formula  symmetry  functional  result
rubidium yttrium plutonium sulfide Rb3Y3PuS8  No. 166  r2SCAN+rVV10  volume of the conventional unit cell (hexagonal axes, 45 atoms) 1291 Å³; volume per atom 28.69 Å³
WBSe2S  No. 160  HSE06+D3  unit cell volume (hexagonal axes) 500.7 Å³; number of formula units Z 6; volume per atom 16.69 Å³